DFT results

Crystal; Space group; Case; Functional; Remark; Result
Fr2Pb3I8; C2/m; -; r2SCAN+rVV10; -; "Fr-site V_zz -13.5 ×10²¹ V/m²; asymmetry parameter η of the Fr EFG tensor 0.18"
Mg3Zn5S7Se; P3m1; -; DFT-HSE06; -; computed E_g^dir 2.883 eV
orthorhombic distrontium silicide; Pnma; point defect B(Si), at the chemical potential limit most favorable to the defect; r2SCAN with HSE06 band edges; -; midgap formation energy 2.15 eV
In2Se5; Cc; -; r2SCAN with spin–orbit coupling; -; intrinsic S at 900 K -547 uV/K
PbSi3CGe3; Amm2; +0.75% biaxial strain in the (010) plane; DFT-r2SCAN; -; lowest q = 0 optical phonon frequency ν_opt (minus sign if imaginary) 52.33 cm-1
UTiNb2O10; Fddd; holes; r2SCAN with spin–orbit coupling; The holes are so heavy that they may hop rather than move in bands, which the calculation assumes; "thermopower at 300 K for a doping level of 1e+18 cm⁻³ 753 uV/K; thermopower at 300 K for a doping level of 1e+19 cm⁻³ 555 uV/K; thermopower at 300 K for a doping level of 1e+20 cm⁻³ 357 uV/K; thermopower at 300 K for a doping level of 1e+21 cm⁻³ 164 uV/K"
AlMo4Se8; F-43m; -; DFT-r2SCAN; -; "valence band edge splitting ΔE_v between spin channels 0.14 eV; CBM offset between the two spin channels 0.80 eV"
Hf2CuSb3; P-4m2; -; DFT-r2SCAN; -; "Re ε_r at 633 nm wavelength -1.8; optical dielectric constant (imaginary part, 633 nm) 18"
SrMgP3O2N5; P2_1/c; point defect V(O), Wyckoff 4e, x = 0.28, y = 0.55, z = 0.45; r2SCAN with HSE06 band edges; further charges may be stable; "zero-phonon transition energy for electron capture by the q = +1 defect 4.20 eV; Franck–Condon relaxation energy on electron trapping by the +1 charge state 1.31 eV; average phonon energy ⟨ħω⟩ for electron trapping at a defect of charge +1 85 meV; lower limit on the Huang–Rhys factor for electron capture by a center of charge +1 15.5; classical barrier for nonradiative electron capture in the +1 charge state 1.59 eV; PL band maximum ħω_max for radiative capture of a CBM electron in charge state +1 2.89 eV"
Cs2BaThS4; P2/m; -; r2SCAN+rVV10; -; "shortest Th–S distance 2.76 Å; shortest Ba–S distance 3.11 Å; shortest Cs–S distance 3.44 Å"
K2TaF6; P4_2/mnm; -; DFT-r2SCAN; -; energy offset ΔE to the next same-spin valence band 0.00 eV
HgSbP; C2; -; r2SCAN+rVV10; -; "crystal density 7.47 g/cm3; atomisation energy per atom 2.28 eV atom⁻¹; total density of states (TDOS) at E_F 0.05 per eV per atom"
Y3Cu4Si2(001) surface; C2/m; 23.0 Å slab; HISS; -; computed energy gap 0.0 eV
BaSrTiS4; P2_1/m; point defect V(Ti); r2SCAN+rVV10 with HSE06 band edges; further charges may be stable; ZPL energy for hole capture by the +1 charge state 1.61 eV
SnTiO3; P2_1/m; under biaxial strain of -2.4% in the (010) plane; optB88-vdW; -; computed E_g^dir 2.113 eV
ScTaMoIr; F-43m; -; DFT-HSE06; -; ΔE_f -0.5 eV atom⁻¹